We ran HSE06 on Cs2Ge2Se5 [P2_1/c] and found that its formation energy is -0.82 eV per atom. When VFeRu3 [P-1] is calculated with r2SCAN, the formation energy is -0.04 eV per atom. We ran SG4 on Zn2Sn2As3Sb [C2] and found that its formation energy is -0.07 eV per atom. We ran HSE06 on YTiInAl [P4mm] (remark: not the ground state) and found that its formation energy is -0.37 eV per atom. We ran r2SCAN on Co3Os [Fm-3m] and found that its formation energy is 0.22 eV per atom. We ran r2SCAN on Y3ZrN4 [Cmmm] and found that its formation energy is -1.97 eV per atom. We ran r2SCAN on LaPtGa5 [P4/mmm] and found that its formation energy is -0.60 eV per atom. We ran PBEsol on RbKBa4Bi2O10 [C2/m] and found that its formation energy is -1.94 eV per atom. We ran r2SCAN on GaHfHO3 [Pbca] and found that its formation energy is -2.45 eV per atom. We ran r2SCAN+rVV10 on Bi2ScS4Br [C2/m] and found that its formation energy is -1.08 eV per atom. When MoNiP [P-62m] is calculated with r2SCAN, the formation energy is -0.58 eV per atom. We ran r2SCAN+U on NaU(SO4)2·H2O [P3_221] and found that its formation energy is -1.98 eV per atom. We ran r2SCAN on BaRh5Sb3 [Cmcm] and found that its formation energy is -0.60 eV per atom. When Pd12Pt3Zn [P4/mmm] is calculated with r2SCAN, the formation energy is -0.10 eV per atom. When BaCuSb3 [Cmcm] is calculated with r2SCAN+rVV10, the formation energy is -0.49 eV per atom. We ran r2SCAN on Mg8AgAu2 [C2/m] and found that its formation energy is -0.27 eV per atom. When Ir3S8 [R-3] is calculated with r2SCAN, the formation energy is -0.44 eV per atom. When Li4Mn3SnO8 [C2/m] is calculated with r2SCAN+U, the formation energy is -2.09 eV per atom. When Cs2ZrI5Br [I4mm] is calculated with r2SCAN+rVV10, the formation energy is -1.54 eV per atom. We ran PBEsol on RuNbO4 [I4_1md] (remark: doubtful) and found that its formation energy is -1.97 eV per atom. When a disordered solid solution of Mo1.5V1.5Si [Pm-3n] is calculated with r2SCAN, the formation energy is -0.49 eV per atom. When V3Co4Zn [R-3m] is calculated with MACE-MPA-0 (machine-learned potential), the formation energy is -0.12 eV per atom. We ran PBEsol on LaPdPt2 [R-3m] and found that its formation energy is -0.89 eV per atom. We ran r2SCAN on PtAu2MoO6 [C2] and found that its formation energy is -0.99 eV per atom.